First-principles data

* strontium nickel oxide Sr3Ni2O6 in R-3c, #167: r2SCAN+U energy above hull (E_hull) 0.0 meV atom⁻¹, mass density 5.65 g/cm^3
* K4H3Cl in Cmmm: r2SCAN+rVV10 energy spacing of the two uppermost valence bands 0.06 eV